## Ca2PtAu (space group P21/m), (010) surface, 6.6 Å film
PBEsol results
surface energy: 0.95 J/m2

## orthorhombic BaMg2Se3 (space group Immm), (010) surface, top layer BaMg2Se3, then BaMg2Se3
r2SCAN+rVV10 results
surface energy: 0.50 J/m2

## FeIr5In4 (space group P4/mmm), (101) surface, 11.9 Å film
PBEsol results
surface energy: 1.99 J/m2

## orthorhombic Nb5Sn (space group Cmmm), (100) surface, 4.6 Å thick
HSE03 results
remark: doubtful: it includes the strain energy of another functional's geometry
surface energy: 2.03 J/m2